DFT results

Compound & Symmetry & System & Method & Remark & Result \\
\hline
Sr8PdGa2 & C2/m & Sr migration by the vacancy mechanism, path: the easiest & r2SCAN+rVV10 on a learned potential's paths & - & migration barrier 0.48 eV \\
polar orthorhombic hafnium oxide & - & interstitial Br diffusion, +1 charge state & RPA+ on HSE06's orbitals & this method missed its lab check & migration barrier (along [1 0 0]) 1.27 eV \\
wurtzite gallium nitride & - & Vac_{Ga}-mediated Si_{Ga} diffusion, -2 charge state & HSE06 hybrid DFT & - & migration barrier (within the (0 0 1) plane) 3.58 eV; top of the highest hop in which the guest moves 3.58 eV \\
tetragonal zirconia & - & Vac_{O}-mediated F_{O} diffusion, +3 charge state & RPA+ on r2SCAN's orbitals & The guest and the vacancy have formal charges of one sign, so they may repel, and be kept together only by the definition; this method missed its lab check & migration barrier (within the (0 0 1) plane) 0.60 eV \\